Gd3NCl6 (P-1, no. 2) / r2SCAN meta-GGA / volume of the unit cell (Z = 2): 486.6 Å³
CaB6 (Pm-3m) / DFT (PBEsol) / volume of the unit cell: 70.31 Å³ / number of formula units Z: 1
K3U2ZrO9 (P3m1) / r2SCAN+U / volume of the unit cell: 227.4 Å³ / number of atoms in the cell: 15
HfZr5Se6 (P-62m) / HSE06 hybrid DFT / volume of the unit cell: 267.2 Å³ / number of formula units Z: 1